{"formula": "La2NiPtO6", "sg": "P21/c", "xc": "r²SCAN+U", "cell volume V [Å³]": 249.8, "number of atoms in the cell": 20}
{"formula": "monoclinic GaAlO3", "sg": "C2/m", "xc": "r²SCAN", "unit cell volume (20 atoms) [Å³]": 196.8}
{"formula": "zirconium silicate", "sg": "Cmmm, no. 65", "xc": "SevenNet-l3i5 (machine-learned potential)", "unit-cell volume [Å³]": 127.9, "number of atoms in the cell": 12}
{"formula": "LuH2I", "sg": "R-3m, no. 166", "xc": "rVV10", "cell volume V (hexagonal axes, 24 atoms) [Å³]": 408.3}
{"formula": "KBeInF4", "sg": "P2_1/m, no. 11", "xc": "r²SCAN+rVV10", "unit-cell volume [Å³]": 212.4, "number of atoms in the cell": 14}
{"formula": "Ir2Ni2SiGe3", "sg": "Pm, no. 6", "xc": "PET-OMat-S (machine-learned potential)", "unit cell volume [Å³]": 115.5, "number of atoms in the cell": 8}
{"formula": "ScBi3Se6", "sg": "P2_1/m, no. 11", "xc": "r²SCAN", "cell volume V (Z = 2) [Å³]": 563.7}
{"formula": "AuAgCu2", "sg": "Pmmm, no. 47", "xc": "EAM (force field)", "unit cell volume [Å³]": 58.73, "number of atoms in the cell": 4, "volume per atom [Å³]": 14.68}
{"formula": "CsAuO", "sg": "I4/mmm, no. 139", "xc": "r²SCAN+D3(BJ)-ATM", "volume of the conventional unit cell (24 atoms) [Å³]": 636.2}
{"formula": "BaTiP2O8", "sg": "P-3m1, no. 164", "xc": "r²SCAN", "conventional cell volume (12 atoms) [Å³]": 168.9}
{"formula": "Fr2AgCuF6", "sg": "I4/mmm", "xc": "r²SCAN", "conventional cell volume (Z = 2) [Å³]": 341.0, "volume per atom [Å³]": 17.05}
{"formula": "NbTa2Si6", "sg": "C222, no. 21", "xc": "r²SCAN", "unit cell volume (Z = 2) [Å³]": 260.3}